Q: What does DFT (r2SCAN) give for monoclinic Sc2Pt2Ga3Al (space group Cm)?
A: The real part of the relative permittivity at 633 nm is -0.84 and the ε_2 at 633 nm is 22.

Task: estimate the DFT (r2SCAN) result for monoclinic YRh2Sb (space group P21/m).
Answer: product of resistivity and electron mean free path along the least favourable axis 36.4 ×10⁻¹⁶ Ω m²

Q: What does DFT (r2SCAN) give for Sr2Ag4In3Al (space group P-4m2)?
A: The formation energy is -0.3 eV atom⁻¹.

Q: What does hybrid DFT (HSE06) give for monoclinic Cd3PBrI2 (space group Pm) (uniaxial strain ε = +0.75% along [010])?
A: The calculated band gap E_g is 2.2 eV.